## Hg₂GeSe₄ in C2, no. 5
SevenNet-0 (machine-learned potential) results
cell volume: 401.3 Å³
number of formula units Z: 2
volume per atom: 28.67 Å³

## H₂ZnF₄ in C2/m, no. 12
rev-vdW-DF2 results
volume of the conventional unit cell: 132.2 Å³
number of atoms in the cell: 14

## ZnMoO₃ in R-3, no. 148
PBEsol results
unit cell volume (hexagonal axes): 317.1 Å³
number of atoms in the cell: 30

## LaHI₂ in R3m, no. 160
HSE06+D3 results
unit cell volume (hexagonal axes, Z = 3): 366.3 Å³

## Pd₄Au₃In in P4/mmm, no. 123
r2SCAN results
unit cell volume: 131.4 Å³
number of atoms in the cell: 8

## Y₆CoBr₁₀ in P-1, no. 2
PET-OMat-S (machine-learned potential) results
unit cell volume (Z = 1): 559.0 Å³

## SnMoS₄ in Pmma, no. 51
WC results
remark: doubtful: the cell's symmetry or starting geometry may have kept it from a lower structure
conventional cell volume (12 atoms): 236.0 Å³
volume per atom: 19.67 Å³

## PaCl₃F₂ in C2/m, no. 12
r2SCAN+rVV10 results
cell volume: 634.8 Å³
number of atoms in the cell: 24

## Ca₂Ru₁₂P₇ in P-6, no. 174
r2SCAN results
unit-cell volume (Z = 1): 298.6 Å³

## CaNiF₆ in R-3, no. 148
r2SCAN results
unit cell volume (hexagonal axes): 306.7 Å³
number of atoms in the cell: 24

## KGaGeSe4 in Pnnm
r2SCAN+rVV10 results
cell volume (28 atoms): 812.6 Å³

## BiCrF₆ in R-3, no. 148
r2SCAN results
remark: doubtful: it relaxed to a cell whose proportions differ from the given one's by over 8%
cell volume (hexagonal axes): 346.3 Å³
number of atoms in the cell: 24